Simulation summary

- calcium beryllium titanium oxide (Ca2BeTiO5) in Imma: r2SCAN net moment per formula unit 0.00 μB
- niobium nickel oxide (Nb3NiO8) in Cm: PBEsol (remark: another spin order may be lower) total spin moment per formula unit 1.89 μB
- H4MnSb3NS6 in R3: r2SCAN (remark: another spin order may be lower) total magnetic moment per formula unit 5.00 μB
- Sr2Cr(BO3)2 in C2/m: r2SCAN+rVV10 (remark: the magnetic order is undecided) total spin moment per formula unit 4.00 μB
- GdSBr in R-3m: r2SCAN+rVV10 net moment 0.00 μB/formula unit
- iron aluminum oxide (Fe2Al4O9) in P-3c1: r2SCAN magnetic moment 0.00 μB/formula unit
- titanium aluminum nitride (Ti20Al12N13) in P3m1: r2SCAN net moment per formula unit 0.00 μB
- Mn-Au compound MnAu4 in I4/m: PBEsol+SOC magnetic moment 4.12 μB per formula unit
- AgGa5Se4S4 in P-42m: r2SCAN+rVV10 magnetic moment 0.00 μB/formula unit
- Cs3TlV2O6F2 in P-3m1: r2SCAN total spin moment 0.00 μB/formula unit
- nickel boride (Ni5B3) in Pnma: r2SCAN magnetic moment 0.00 μB/formula unit
- Ti2V3CrB2C4 in Amm2: PBEsol magnetic moment 0.00 μB per formula unit
- Zr2BN in Cmcm: r2SCAN total magnetic moment 0.00 μB per formula unit
- fct CoPt: r2SCAN+rVV10 total spin moment 2.42 μB per formula unit
- Sc2ZrS4 in P4/mmm: r2SCAN magnetic moment 0.00 μB/formula unit
- lithium manganese fluoride (Li3MnF6) in P1: r2SCAN+U (remark: the magnetic order is undecided) total magnetic moment per formula unit 4.0 μB
- indium molybdenum oxide (In2MoO5) in Pnma: r2SCAN+U total magnetic moment 0.00 μB/formula unit
- silver copper fluoride (Ag2CuF6) in P21/c: r2SCAN net moment per formula unit 3.00 μB
- Na2Ba3HgAs2S2 in P-3m1: r2SCAN net magnetic moment 0.00 μB per formula unit
- La3OsO7 in Cmcm: r2SCAN total magnetic moment 0.00 μB/formula unit
- SrLaPt6P2 in P4/nmm: r2SCAN total spin moment 0.00 μB/formula unit
- CaSi2H4I2 in C2/m: r2SCAN+rVV10 total magnetic moment 0.00 μB/formula unit
- Ca-Zr-Co compound CaZrCo2 in P4/mmm: PBEsol+SOC (remark: another spin order may be lower) net moment per formula unit 0.55 μB
- yttrium palladium antimonide (YPdSb) in P63mc: r2SCAN magnetic moment 0.00 μB per formula unit
- cubic spinel ZnIn2S4: r2SCAN+rVV10 magnetic moment per formula unit 0.00 μB
- MnHgSeTe in P3m1: rev-vdW-DF2 (remark: not the ground state) net moment 4.90 μB/formula unit
- Fe-Rh-Pt compound Fe2Rh4Pt3 in C2/m: PBEsol (remark: not the ground state) magnetic moment 6.81 μB per formula unit
- ThRuBi in F-43m: PBEsol magnetic moment 0.00 μB per formula unit
- Na2SrGeO4 in I-42m: r2SCAN total spin moment per formula unit 0.00 μB
- NaZn2InTe4 in Pmn21: r2SCAN net moment m per formula unit 0.00 Bohr magnetons
- Lu2NiMnO6 in P21/c: PBE+U total magnetic moment 5.0 μB/formula unit
- Th-Ru compound ThRu3 in Cmcm: PBEsol net magnetic moment 0.00 μB per formula unit